With r2SCAN+rVV10, we obtain for Cs2 Sb7 Tl1 (space group P-1) a volume of the conventional unit cell of 923.0 Å³, a number of formula units Z of 2 and a volume per atom of 46.15 Å³.
Calculations on Ge1 S4 Sr2 (space group P2_1/m) with DFT (r2SCAN) yield a volume of the conventional unit cell (14 atoms) of 355.3 Å³.